formula & space group & system & method & binding energy shift [eV] & initial state part of the shift [eV] & screening part of the shift [eV] \\
\hline
alpha-AlF3 & R-3c & F 1s core level, reference: LiF, in space group 225 & DFT-r2SCAN & 0.86 & 0.55 & 0.31 \\